rhombohedral Mn₈Si (R3̄)
functional: r²SCAN
formation energy: -0.05 eV per atom

orthorhombic FeAl₅ (Pmma)
functional: r²SCAN
formation energy: -0.07 eV per atom